Computed values

As2 P1 Sc6 Se3 [C2/m], -1.2% uniaxial strain along [100] by PET-OMat-S (machine-learned potential) -> lowest optical phonon frequency at Γ (imaginary shown as negative) 89.87 1/cm
Ag2 S3 Se1 Si1 Sr1 [P1] by DFT (PBEsol) -> lowest optical phonon frequency at Γ (imaginary shown as negative) 43.39 1/cm
BaYB2O6 [R-3] by DFT (PBEsol) -> lowest optical phonon frequency at Γ (imaginary shown as negative) 41.98 1/cm
Cl4 Pb1 [I-42m], at 6 GPa by r²SCAN+D3(BJ) -> lowest optical phonon frequency at Γ (imaginary shown as negative) 61.95 1/cm
Al1 In1 Zn1 Zr1 [Pmmm] by hybrid DFT (HSE06) -> lowest optical phonon frequency at Γ (imaginary shown as negative) 124.2 1/cm
Co4 Fe3 Ge1 [P4/mmm], at 2 GPa by DFT (PBEsol) -> lowest optical phonon frequency at Γ (imaginary shown as negative) 130.7 1/cm
hexagonal MoP, +1.5% shear strain between [11-20] and [1-100] by hybrid DFT (HSE06) -> lowest optical phonon frequency at Γ (imaginary shown as negative) 421.0 1/cm
AlBAs2 [P-4m2], -2% biaxial strain in the (100) plane by DFT (r2SCAN) -> lowest optical phonon frequency at Γ (imaginary shown as negative) 79.76 1/cm, lattice thermal conductivity at 300 K, averaged over x, y and z 51.64 W/m·K, 300 K lattice thermal conductivity (LTC) transverse to the c axis 61.29 W/m·K, c-axis lattice thermal conductivity at 300 K 32.35 W/m·K, average lattice thermal conductivity of the isotopically pure crystal at 300 K 52.70 W/m·K
Ba1 S3 Zr1 [C2/m] by PET-OMAD-S (machine-learned potential) -> lowest optical phonon frequency at Γ (imaginary shown as negative) 14.77 1/cm
Cl2 Rb1 [I4/mmm], on the lattice of CsCl2 by DFT (r2SCAN) -> lowest optical phonon frequency at Γ (imaginary shown as negative) 24.15 1/cm, average electronic part of the relative permittivity 2.642, static refractive index n(0) averaged over directions 1.625, refractive index difference n_e − n_o 0.579
K1 N3 [R-3m] by PET-OMAD-S (machine-learned potential) -> lowest optical phonon frequency at Γ (imaginary shown as negative) 123.8 1/cm
In2Ga2Sb3As [P3m1], +3% biaxial strain in the (0001) plane, other dimensions held by DFT (PBEsol) -> lowest optical phonon frequency at Γ (imaginary shown as negative) 30.50 1/cm
Ba1 Mg1 O2 [Pnma] by PET-OMat-S (machine-learned potential) -> lowest optical phonon frequency at Γ (imaginary shown as negative) 16.81 1/cm, lattice thermal conductivity at 300 K, averaged over x, y and z 3.655 W/m·K, average lattice thermal conductivity of the isotopically pure crystal at 300 K 3.694 W/m·K
Mn2AlB2 MAB phase, +2% uniaxial strain along [100], other dimensions held by DFT (r2SCAN) -> lowest optical phonon frequency at Γ (imaginary shown as negative) 220.1 1/cm
Ag1 Cu2 Pt1 [Fm-3m] by MACE-MPA-0 (machine-learned potential) -> lowest optical phonon frequency at Γ (imaginary shown as negative) 115.5 1/cm
monoclinic AlNbO4 [C2/m], +3% uniaxial strain along [010], other dimensions held by DFT (r2SCAN) -> lowest optical phonon frequency at Γ (imaginary shown as negative) 107.7 1/cm, average electronic part of the relative permittivity 3.912, static refractive index n(0) averaged over directions 1.978